Formula & Space group & Theory & Result \\
\hline
HoCu4Au & F-43m & r2SCAN meta-GGA & holmium 5d occupation number per atom 2.6; band center ε_5d − EF of occupied Ho states -2.96 eV; copper 3d occupation number per atom 9.7; band center ε_3d − EF of occupied Cu states -3.08 eV; gold 5d occupation number per atom 9.6; band center ε_5d − EF of occupied Au states -4.88 eV \\
tetragonal LuPuO4 & P4/mmm, #123 & r2SCAN+U & plutonium 5f occupation number per atom 4.6; centroid of the occupied Pu 5f PDOS (E_VBM = 0) -2.02 eV; oxygen 2p occupation number per atom 4.7; centroid of the occupied O 2p PDOS (E_VBM = 0) -2.83 eV \\
C8H20Br2CoN4O4 & P21/c & r2SCAN+rVV10 & carbon 2p occupation number per atom 2.9; centroid of the occupied C 2p PDOS (E_VBM = 0) -5.23 eV; oxygen 2p occupation number per atom 4.5; centroid of the occupied O 2p PDOS (E_VBM = 0) -4.90 eV; bromine 4p occupation number per atom 5.6; centroid of the occupied Br 4p PDOS (E_VBM = 0) -1.57 eV \\
beta-MoSi2 & P6222 & r2SCAN meta-GGA & molybdenum 4d occupation number per atom 5.7; centroid of the occupied Mo 4d PDOS (E_VBM = 0) -3.57 eV; silicon 3p occupation number per atom 2.6; centroid of the occupied Si 3p PDOS (E_VBM = 0) -5.47 eV \\